Calculated properties

Within DFT-r2SCAN, CsIr2O6 (Fd-3m) is found to have a volume of 14.4 Å³ per atom.

CsBeVSe3 (Cmcm) was studied in r²SCAN+rVV10, where its conduction-band effective mass along a equals 0.57 m_e, its c-axis electron effective mass equals 14 m_e and its b-axis electron effective mass equals 15 m_e.